DFT results

Compound; Space group; System; Theory; Remark; Result; lab value
CuGa3O6; R-3; -; r²SCAN; -; "density 6.39 g/cm3; decomposition energy (negative if stable) 35 meV/atom; E_coh 4.63 eV atom⁻¹"; -
hexagonal TaB2(10-11) on top of sodalite-type Ca4Al6O13(100), coincidence cell 2; -; -; r2SCAN+rVV10; -; "shortest nearest-neighbour distance across the interface 1.95 Å; interface dipole 1.05 eV"; -
orthorhombic GeSe(001)/cubic SrN2O6(110) heterojunction; -; -; r2SCAN+rVV10 with HSE06 band edges; -; "ΔE_v (GeSe relative to SrN2O6) 3.75 eV; ΔE_c (GeSe relative to SrN2O6) -0.70 eV"; -
PtRu2N10H30Cl10; C2/m; -; r2SCAN+rVV10; -; net spin moment 0.04 μB per atom; -
Ge5C; P3m1; -; LDA; without LO-TO splitting; top zone-centre optical mode 645 1/cm; -
Sn5Te7 (tin telluride); P-3m1; neutral Te vacancy, Wyckoff position 2d (1/3, 2/3, 0.65), Te-rich conditions; r2SCAN+rVV10; -; E_f (unrelaxed) 1.35 eV; -
Sc8Ge3Te4S; R-3m; -; r²SCAN; -; bulk modulus B_0 75 GPa; -
La15Al15HfSnO48; R3; -; r²SCAN; -; ΔH_f -3.54 eV atom⁻¹; -
BaMgAu2Zn; I-4m2; -; r²SCAN; -; ΔH_f -0.60 eV atom⁻¹; -
Al(OH)2I·2H2O; C2/c; -; r2SCAN+rVV10; -; "B/G 2.31; longitudinal speed of sound 3.75 km/s; shear wave velocity 1.97 km/s; mean sound velocity v_m 2.20 km/s; Debye temperature θ_D 288 K; theoretical minimum κ_L 0.83 W/(m K)"; -
diiron phosphide; I4/mcm; -; WC; -; net spin moment 0.96 μB per atom; Fe2P (hexagonal, P-62m): saturation moment per atom = 0.98 μB
Cr2Ga intermetallic; I4/mmm; -; r²SCAN; -; net spin moment 0.00 μB per atom; -
FeGaIrO6; P-31c; at 600 K; r2SCAN+U; -; "a-axis lattice thermal conductivity of a single 100 nm grain 2.6 W/(m K); b-axis lattice thermal conductivity of a single 100 nm grain 2.6 W/(m K); intragrain lattice thermal conductivity along c for a grain size of 100 nm 2.2 W/(m K)"; -
tungsten disulfide; P-6m2; -; r2SCAN+SOC; The undoped crystal's own electrons and holes change the coefficient by 10 μV/K or more up to 10¹⁸ per cm³ at 900 K, and the second set's often at heavier doping and lower temperature too. Those values hang on the gap, and on giving electrons and holes the same relaxation time. r2SCAN usually makes a gap too narrow. HSE06 gives these bands a gap of 1.59 eV; "undoped Seebeck coefficient α at 600 K (scattering rate ∝ DOS) 606 uV/K; undoped Seebeck coefficient α at 900 K (scattering rate ∝ DOS) 470 uV/K"; -
Sc2AuAl2; P4/mbm; -; r²SCAN; -; "average Sc Bader charge 1.45 e; average Au Bader charge -2.83 e; average Al Bader charge -0.03 e"; -
Y8Sb3Te4S; R-3m; -; r2SCAN+rVV10; -; "NN Y–S separation 2.83 Å; NN Y–Sb separation 3.00 Å; NN Y–Te separation 3.09 Å"; -
non-crystalline Hf0.1818Si0.1818N0.1818O0.4545; -; Ag replacing Si, arithmetic mean over sites; r²SCAN; "the same calculation in HSE06 failed its lab check in oxides; a learned potential made the glass"; "(0/−) charge transition level above the VBM 0.80 eV; (−/2−) charge transition level above the VBM 1.42 eV; (2−/3−) charge transition level above the VBM 1.58 eV; (0/2−) charge transition level above the VBM 1.11 eV; (−/3−) charge transition level above the VBM 1.50 eV"; -
CaLa2CBi; P4/mmm; -; PBEsol; -; bulk modulus B_0 61 GPa; -
monoclinic hafnia; -; Si-O pair (Si(Hf)–O(i)); HSE06; "some electrons of Si_Hf–O_i(-4) may be the host's own; Si_Hf–O_i(-4) may not be converged; some electrons of Si_Hf(-2) may be the host's own"; E_bind for Si(Hf)²⁻ + O(i)²⁻ → (Si(Hf)-O(i))⁴⁻ (energy released on pairing) -0.04 eV; -
BaEuZnS3 (barium europium zinc sulfide); Cmcm; recoil-free γ-ray resonance absorption by europium-151; r2SCAN+rVV10; -; "isomeric shift of Eu referred to EuF3 -10.4 mm/s; nuclear quadrupole coupling constant of europium -3.42 mm/s; europium electric field gradient (V_zz) -2.72 ×10²¹ V/m²; Eu-site field-gradient asymmetry parameter 0.45"; -
LaTa3O9; Pnma; Pm on La's site, in the growth that favours it most; r2SCAN with HSE06 band edges; further charges may be stable; defect formation energy of the 0 charge state for E_F at the valence band edge 0.14 eV; -
Ge(Se0.896S0.104)2; Fdd2; random mixed crystal; r2SCAN+rVV10; -; ΔH_f -0.30 eV atom⁻¹; -
Ce4AmO10 (cerium americium oxide); I4/mmm; -; r²SCAN; -; net spin moment 0.33 μB per atom; -
scheelite-type lutetium orthovanadate; I41/a; -; r²SCAN; -; "average linear TEC at T = 100 K 3.2 ×10⁻⁶ K⁻¹; average linear TEC at T = 200 K 5.6 ×10⁻⁶ K⁻¹; average linear TEC at T = 300 K 6.7 ×10⁻⁶ K⁻¹; average linear TEC at T = 400 K 7.3 ×10⁻⁶ K⁻¹; average linear TEC at T = 500 K 7.7 ×10⁻⁶ K⁻¹; average linear TEC at T = 700 K 8.0 ×10⁻⁶ K⁻¹"; LuVO4 (zircon, I41/amd): linear thermal expansion coefficient = 6.34 10⁻⁶/K (298 to 1273 K, average over axes, high-temperature XRD)